Sc2Zr2MoTc7 in R3m | PBEsol with the coupling to phonons | electronic heat capacity coefficient γ_el: 60.68 mJ/(mol K²)
PtTi3N2 in P63/mmc | PBEsol with the coupling to phonons | electronic heat capacity coefficient γ_el: 8.58 mJ/(mol K²)
Li3Au in Fm-3m | PBEsol with the coupling to phonons | electronic heat capacity coefficient γ_el: 4.98 mJ/(mol K²)
Ac2PI in R-3m | PBEsol with the coupling to phonons | electronic heat capacity coefficient γ_el: 4.41 mJ/(mol K²)
BaMg in Pm-3m | PBEsol with the coupling to phonons | electronic heat capacity coefficient γ_el: 5.00 mJ/(mol K²)
NaCuH3 in Pm-3m | PBEsol with the coupling to phonons | electronic heat capacity coefficient γ_el: 1.90 mJ/(mol K²)
RaBa in Fd-3m | PBEsol with the coupling to phonons | electronic heat capacity coefficient γ_el: 6.79 mJ/(mol K²)
BaPdSn3 in I4mm | PBEsol with the coupling to phonons | electronic heat capacity coefficient γ_el: 5.44 mJ/(mol K²)
PdH in P3m1 | PBEsol with the coupling to phonons | electronic heat capacity coefficient γ_el: 1.68 mJ/(mol K²)
NiRhH2 in R-3m | PBEsol with the coupling to phonons | electronic heat capacity coefficient γ_el: 7.34 mJ/(mol K²)
PdGaSb in F-43m | PBEsol with the coupling to phonons | electronic heat capacity coefficient γ_el: 3.83 mJ/(mol K²)
1T-PdSe2 in P-3m1 | PBEsol with the coupling to phonons | electronic heat capacity coefficient γ_el: 4.39 mJ/(mol K²)
BaAlSi in P-6m2 | PBEsol with the coupling to phonons | electronic heat capacity coefficient γ_el: 6.48 mJ/(mol K²)
Ca2Pd in Fm-3m | PBEsol with the coupling to phonons | electronic heat capacity coefficient γ_el: 2.67 mJ/(mol K²)
BaPdP in P213 | PBEsol with the coupling to phonons | electronic heat capacity coefficient γ_el: 2.57 mJ/(mol K²)
Re2AlSi2 in I4/mmm | PBEsol with the coupling to phonons | electronic heat capacity coefficient γ_el: 10.00 mJ/(mol K²)
Y3GaN in Pm-3m | PBEsol with the coupling to phonons | electronic heat capacity coefficient γ_el: 5.20 mJ/(mol K²)
ThRhH6 in F-43m | PBEsol with the coupling to phonons | electronic heat capacity coefficient γ_el: 4.45 mJ/(mol K²)
Sc3PbN in Pm-3m | PBEsol with the coupling to phonons | electronic heat capacity coefficient γ_el: 11.13 mJ/(mol K²)
MgAg2Zn in Fm-3m | PBEsol with the coupling to phonons | electronic heat capacity coefficient γ_el: 3.21 mJ/(mol K²)
MgTa3C4 in Pm-3m | PBEsol with the coupling to phonons | electronic heat capacity coefficient γ_el: 8.20 mJ/(mol K²)
AcMg2 in P63/mmc | PBEsol with the coupling to phonons | electronic heat capacity coefficient γ_el: 16.86 mJ/(mol K²)
LaRhSbO in P4/nmm | PBEsol with the coupling to phonons | electronic heat capacity coefficient γ_el: 5.29 mJ/(mol K²)
LiCuBe2 in Fm-3m | PBEsol with the coupling to phonons | electronic heat capacity coefficient γ_el: 3.63 mJ/(mol K²)
Zr2Ta5In in P4/mmm | PBEsol with the coupling to phonons | electronic heat capacity coefficient γ_el: 45.31 mJ/(mol K²)
LaTh2 in I4/mmm | PBEsol with the coupling to phonons | electronic heat capacity coefficient γ_el: 23.67 mJ/(mol K²)
Ca4In2N in Cmmm | PBEsol with the coupling to phonons | electronic heat capacity coefficient γ_el: 7.25 mJ/(mol K²)
ReAl in P4/nmm | PBEsol with the coupling to phonons | electronic heat capacity coefficient γ_el: 0.86 mJ/(mol K²)
Sc2TaWC4 in R-3m | PBEsol with the coupling to phonons | electronic heat capacity coefficient γ_el: 11.34 mJ/(mol K²)
NaAuBi in F-43m | PBEsol with the coupling to phonons | electronic heat capacity coefficient γ_el: 4.39 mJ/(mol K²)
NaPtGa2 in Fm-3m | PBEsol with the coupling to phonons | electronic heat capacity coefficient γ_el: 3.59 mJ/(mol K²)
PdAg2Au in P4/mmm | PBEsol with the coupling to phonons | electronic heat capacity coefficient γ_el: 3.31 mJ/(mol K²)